[r2SCAN+SOC] C12H12CdN4O5S (space group P-1): valence-band spin splitting = 0.00 meV, spin-splitting parameter α of the valence band = 0.00 eV Å, spin-splitting energy ΔE (CB) = 0.00 meV, CB spin-splitting coefficient α = 0.00 eV Å
[r2SCAN] TlPbInF6 (space group Imma): calculated direct gap E_g^dir = 4.14 eV, calculated band gap in the presence of spin-orbit coupling = 3.91 eV
[r2SCAN] ordered Sr0.5Ca1.5Cd (space group P6/mmm): bulk modulus B_0 = 22 GPa
[r2SCAN] Ba3B6O11(OH)2 (space group Pc), at 300 K: phonon frequency below which 50% of the heat is carried = 54 1/cm, phonon frequency below which 90% of the heat is carried = 622 1/cm
[r2SCAN] Ca2Ir4ZnGa3 (space group P-4m2): 5d-projected electron count per Ir site in the occupied bands = 8.3, Ir 5d-band center vs. E_F (occupied states) = -2.18 eV, 3d-projected electron count per Zn site in the occupied bands = 10, Zn 3d-band center vs. E_F (occupied states) = -6.97 eV, 4s-projected electron count per Ga site in the occupied bands = 1.3, Ga 4s-band center vs. E_F (occupied states) = -6.93 eV
[r2SCAN] Ta3GaC2 (space group P63/mmc), dilute solid solution of niobium (remark: it replaces Ta): solution enthalpy at the solid solubility limit = -0.02 eV, change in volume on solute incorporation = 0.3 Å³ per solute atom
[PBEsol] sudovikovite (platinum(IV) selenide), +1.12% shear strain between [1-100] and [11-20]: calculated VBM–CBM gap = 0.00 eV; vs expt.: PtSe2 (1T, P-3m1): band gap 0.62 eV (film, bilayer, scanning tunneling spectroscopy)
[r2SCAN+rVV10] Co3IrSe8 (space group C2/m): calculated monolayer bandgap E_g = 0.00 eV
[r2SCAN+SOC] WSb2S (space group C2/m), (010) facet, 7.9 Å film: electron work function = 4.38 eV
[r2SCAN] K2NaBP2 (space group C2/m): r2SCAN-calculated gap in the absence of spin-orbit effects = 2.14 eV
[r2SCAN+rVV10] F-43m GaN(100) on I23 Bi12GeO20(100): work of separation W_sep = 2.90 J m-2, smallest cross-interface atomic separation = 1.84 angstrom, interface dipole Δ = 3.98 eV
[r2SCAN] Ti4TaC4 (space group I4/m): volume per atom = 11.4 A^3/atom
[r2SCAN+U] RbCr(SO4)2 (space group P-3), at 600 K: v_median of heat carriers along the axis of smallest κ = 1.8 km/s
[HSE06 with spin-orbit coupling where it matters, averaged at 300 K, over all directions] CaY2O4 (space group Pnma), carriers: both: direction-averaged hole mass from HSE06 = 2.98 m₀
[r2SCAN+U] FeNbMoO6 (space group P42nm): average net Bader charge per Fe atom = 1.55 e, average net Bader charge per Nb atom = 2.89 e, average net Bader charge per Mo atom = 2.69 e, average net Bader charge per O atom = -1.19 e
[PBEsol] MgSiO3 (space group C2/m), +1.6% biaxial strain in the (001) plane: lowest q = 0 optical phonon frequency ν_opt (minus sign if imaginary) = 144.2 1/cm, mean phonon thermal conductivity κ_ph at a temperature of 300 K = 20.56 W m⁻¹ K⁻¹, κ_l,avg (300 K, no isotope scattering) = 20.88 W m⁻¹ K⁻¹; vs expt.: unstrained MgSiO3 (enstatite, Pbca): thermal conductivity 4.5 W/(m K) (298 K, average of literature measurements, mostly 20-35 C)
[HSE06+BSE] orthorhombic lanthanum orthotantalate (remark: doubtful): exciton binding energy (lowest direct state) = 0.431 eV, index of refraction n at a wavelength of 589 nm accounting for electron-hole attraction = 2.243
[r2SCAN+U+rVV10] V3SBr7 (space group Cm): mean Bader basin volume V_Bader of V = 10.2 Å³, mean Bader basin volume V_Bader of S = 27.4 Å³, mean Bader basin volume V_Bader of Br = 31.7 Å³
[r2SCAN+U] Gd2MnSbO7 (space group Imma): zz component of the Mn electric-field-gradient tensor in its principal axis system = 7.52 ×10²¹ V/m², EFG asymmetry parameter η at the Mn site = 0.18, unsigned quadrupole coupling constant (QCC) of Mn = 60.0 MHz, highest Mn NQR frequency = 17.9 MHz, zz component of the Sb electric-field-gradient tensor in its principal axis system = 15.0 ×10²¹ V/m², EFG asymmetry parameter η at the Sb site = 0.34
[r2SCAN shifted to the HSE06 gap] RbK3Mg2Sn2 (space group Pm): calculated absorption onset relative to the band gap = 0.37 eV, lowest photon energy with direct absorption coefficient α_dir ≥ 10 μm⁻¹ = 1.46 eV, direct-transition absorption coefficient α(589 nm) = 66 per μm, photovoltaic efficiency limit of a 0.5 μm film from direct optical transitions = 9.2 %
[HSE06] alpha-quartz SiO2 (space group P3221), C on Si's site next to N on O's site (remark: C_Si–N_O(+2) has rearranged away from the named sites): pairing energy (> 0 is attractive) for p-type limit, E_F = E_v = 1.75 eV
[r2SCAN] 3R-LaCuO2, at 600 K: κ_lat (a axis) = 5.2 W m⁻¹ K⁻¹, κ_L along b = 5.2 W m⁻¹ K⁻¹, κ_ph ∥ c = 7.4 W m⁻¹ K⁻¹
[r2SCAN] Mn6Zn2CN (space group P4/mmm): average net Bader charge per Mn atom = 0.72 e, average net Bader charge per Zn atom = -0.46 e, average net Bader charge per C atom = -1.68 e, average net Bader charge per N atom = -1.70 e
[HSE06+SOC] tetragonal silver gallium disulfide, p-type conduction: absolute Seebeck coefficient S(T = 300 K) at doping level N = 1e+18 cm⁻³ = 532 uV/K, absolute Seebeck coefficient S(T = 300 K) at doping level N = 1e+19 cm⁻³ = 341 uV/K, absolute Seebeck coefficient S(T = 300 K) at doping level N = 1e+20 cm⁻³ = 188 uV/K, absolute Seebeck coefficient S(T = 300 K) at doping level N = 1e+21 cm⁻³ = 88 uV/K